Cu2Au6Ge [C2/m] | r²SCAN | quadrupole coupling size (Ge): 20.9 MHz | highest NQR line (Ge): 3.44 MHz